Calculated properties

Compound & Space group & Theory & Remark & Result \\
\hline
FeCo & R-3m & PBEsol & - & cell volume V (hexagonal axes) 65.00 Å³; number of atoms in the cell 6; volume per atom 10.83 Å³ \\
tetragonal Ba$_2$CaAu$_4$Ge$_3$ & No. 115 & r2SCAN & - & volume of the unit cell 243.0 Å³; number of atoms in the cell 10 \\
monoclinic Sr$_2$Pb$_4$Te$_3$Se$_3$ & No. 12 & HISS & - & volume of the unit cell 783.8 Å³; number of formula units Z 2; volume per atom 32.66 Å³ \\
ZnTe & P6422 & bond-order (force field) & doubtful: it relaxed to a cell whose proportions differ from the given one's by over 8% & unit cell volume (Z = 3) 147.8 Å³ \\
paraelectric SbSI & - & r2SCAN+D3 & - & volume of the unit cell (Z = 4) 362.5 Å³; volume per atom 30.21 Å³ \\
vacancy-ordered double perovskite Cs$_2$TeBr$_6$ & - & HSEsol & - & conventional cell volume (Z = 4) 1294 Å³ \\
tetragonal Ni$_3$Be$_2$ & No. 139 & r2SCAN & - & unit cell volume 271.2 Å³; number of formula units Z 6 \\
monoclinic Nb$_2$Se$_2$S & No. 11 & r2SCAN+D4 & - & cell volume V 196.2 Å³; number of formula units Z 2; volume per atom 19.62 Å³ \\
FrICl2 & R-3m & r2SCAN+rVV10 & - & unit cell volume (hexagonal axes) 425.8 Å³; number of formula units Z 3 \\
tetragonal CsK$_2$RhO$_2$ & No. 139 & PBEsol & - & conventional cell volume 276.1 Å³; number of formula units Z 2; volume per atom 23.01 Å³ \\
orthorhombic YbCmS$_3$ & No. 63 & r2SCAN & - & cell volume V 458.2 Å³; number of atoms in the cell 20; volume per atom 22.91 Å³ \\
rhombohedral Ba$_2$SrH$_3$O$_3$Br$_3$ & No. 146 & MACE-MPA-0 (machine-learned potential) & - & cell volume V (hexagonal axes, Z = 3) 800.8 Å³ \\
AgIn2F7 & R-3m & r2SCAN & - & cell volume (hexagonal axes, Z = 3) 400.0 Å³ \\
α-MnO$_2$ & - & HSE06 & - & unit cell volume (Z = 8) 265.9 Å³; volume per atom 11.08 Å³ \\
LaMg2Cu2 & I4/mmm & PBEsol & - & unit cell volume (10 atoms) 204.5 Å³ \\
orthorhombic PtCuSi & No. 62 & r2SCAN & - & conventional cell volume 172.4 Å³; number of atoms in the cell 12 \\
lawsonite (CaAl$_2$Si$_2$O$_7$(OH)$_2$·H$_2$O) & No. 63 & PBE+D3 & - & volume of the conventional unit cell (Z = 4) 681.0 Å³ \\
hcp Al & No. 194 & HSE06 & - & volume of the conventional unit cell 32.82 Å³; number of atoms in the cell 2; volume per atom 16.41 Å³ \\
monoclinic RuSiO$_5$ & No. 15 & r2SCAN+rVV10 & - & conventional cell volume 342.4 Å³; number of atoms in the cell 28 \\
LiNiP2O7 & C2 & r2SCAN & - & volume of the unit cell 220.8 Å³; number of atoms in the cell 22 \\
TiRe4N3 & P63/mmc & r2SCAN & - & volume of the conventional unit cell 175.0 Å³; number of formula units Z 2; volume per atom 10.94 Å³ \\
monoclinic Na$_3$TbHfO$_5$ & No. 15 & r2SCAN & - & unit cell volume (160 atoms) 2062 Å³ \\
Cd3Al2O6 & R3m & LDA & - & unit-cell volume (hexagonal axes) 400.7 Å³; number of formula units Z 3 \\
cubic HfZrAl$_4$ & No. 216 & MS-B86bl & - & unit cell volume 420.8 Å³; number of formula units Z 4; volume per atom 17.53 Å³ \\
rhombohedral Mg$_2$CdZnSe$_4$ & No. 160 & PBEsol & - & unit cell volume (hexagonal axes) 615.8 Å³; number of formula units Z 3; volume per atom 25.66 Å³ \\
trigonal Mg$_2$Ti & No. 164 & optB86b-vdW & - & cell volume V (Z = 1) 59.58 Å³ \\
Zn2ScGa3O8 & R-3m & SG4 & - & unit cell volume (hexagonal axes, 42 atoms) 452.4 Å³ \\
triclinic Be$_3$Zn$_3$Si$_5$GeAs$_{12}$ & No. 1 & PET-MAD-S 1.6 (machine-learned potential) & - & unit cell volume (24 atoms) 489.5 Å³ \\
rhombohedral NaBiS$_2$ & No. 166 & revPBE & - & cell volume V (hexagonal axes) 306.6 Å³; number of formula units Z 3 \\
orthorhombic La$_4$RuAu$_3$ & No. 25 & HSEsol & - & volume of the unit cell (Z = 1) 207.2 Å³ \\
tetragonal Ca$_6$PAsCl$_6$ & No. 123 & PBE & - & unit cell volume (14 atoms) 379.8 Å³ \\
monoclinic CdSbSe$_2$I & No. 12 & PBEsol & - & cell volume 557.9 Å³; number of formula units Z 4 \\